Calculated properties

C4H5N3Se [P-1] / PET-OMat-S+D3(BJ) (machine-learned potential) / unit cell volume 281.3 Å³ / number of atoms in the cell 26
V4AuSiC2 [P-6m2] / HSE06 / unit cell volume 93.30 Å³ / number of atoms in the cell 8 / volume per atom 11.66 Å³
Sr2ZrTiO6 [Pmm2] / PBEsol / cell volume V 131.5 Å³ / number of formula units Z 1
CuBe2BS4 [Pmn21] / HSE06 / conventional cell volume (Z = 2) 228.5 Å³
Ti2GaC [R3m] / PET-OMat-S (machine-learned potential) / cell volume (hexagonal axes) 166.3 Å³ / number of formula units Z 3
NbGa [Cmcm] / r2SCAN / unit cell volume 131.8 Å³ / number of atoms in the cell 8 / volume per atom 16.47 Å³
Sr2Pr5Pt7 [Pnma] / r²SCAN+rVV10 / cell volume (Z = 4) 1382 Å³
Zr3Ga5 [Pmmm] / PBEsol / volume of the unit cell (Z = 1) 140.6 Å³
Y4N2Te3 [Pnna] / r²SCAN+rVV10 / volume of the unit cell 925.2 Å³ / number of formula units Z 4
LaIrGeO [P4/nmm] / r2SCAN / unit cell volume (8 atoms) 148.4 Å³
PtMo3Se5Te3 [P3m1] / rev-vdW-DF2 / unit cell volume 267.4 Å³ / number of formula units Z 1 / volume per atom 22.28 Å³
MnP-type PtGe [Pnma] / PBEsol / cell volume 131.1 Å³ / number of formula units Z 4
In4P3N [P-43m] / LAK / volume of the conventional unit cell 189.9 Å³ / number of atoms in the cell 8
cubic ZnS / PBE / unit cell volume 160.5 Å³ / number of atoms in the cell 8
layered hexagonal MgMoN2 / AM05 / unit cell volume (Z = 2) 76.44 Å³
Pd2AgH2 [P-3m1] / r2SCAN / unit-cell volume (5 atoms) 54.95 Å³
Hf6Sn3C4 [R3m] / r2SCAN / cell volume V (hexagonal axes) 644.3 Å³ / number of formula units Z 3 / volume per atom 16.52 Å³
CsCd2 [Imma] / r2SCAN (remark: doubtful: two programs disagree under PBEsol) / unit-cell volume (Z = 4) 445.8 Å³ / volume per atom 37.15 Å³
braunite Mn7SiO12 / PBE+U / unit cell volume (160 atoms) 1755 Å³ / volume per atom 10.97 Å³
alpha-Ti / PET-OMat-S (machine-learned potential) / unit cell volume (2 atoms) 34.66 Å³
elpasolite K2NaInF6 / r2SCAN / volume of the conventional unit cell (Z = 4) 622.0 Å³
InGaS2Se [Cmc21] / r²SCAN+D3(BJ) / conventional cell volume 466.1 Å³ / number of atoms in the cell 20
Nowotny–Juza LiZnP / PBE / cell volume (12 atoms) 190.1 Å³
ordered Ta0.5Nb0.5P [Pmm2] / PBEsol / volume of the unit cell (4 atoms) 62.21 Å³
MgSnN2 [I-42d] / r2SCAN / conventional cell volume (Z = 4) 223.0 Å³
TiW2RuN4 [P-3m1] / r²SCAN-L / unit cell volume (Z = 1) 80.86 Å³ / volume per atom 10.11 Å³
La3In2Al [P-3m1] / r2SCAN / unit cell volume 359.6 Å³ / number of atoms in the cell 12
SrAu2AgZn2 [C2/m] / PET-OMat-S (machine-learned potential) / unit cell volume (12 atoms) 255.1 Å³ / volume per atom 21.26 Å³
Nb2B [Pnnm] / MACE-MPA-0 (machine-learned potential) / volume of the unit cell (Z = 2) 87.40 Å³
Y4Te3S [R-3m] / r²SCAN+rVV10 / volume of the conventional unit cell (hexagonal axes) 644.6 Å³ / number of formula units Z 3
Li2Be2GeS [P4mm] / LDA / volume of the conventional unit cell 79.50 Å³ / number of atoms in the cell 6
SbNi8CuSn2 [P3m1] / PET-OMat-S (machine-learned potential) / volume of the unit cell (12 atoms) 157.3 Å³ / volume per atom 13.11 Å³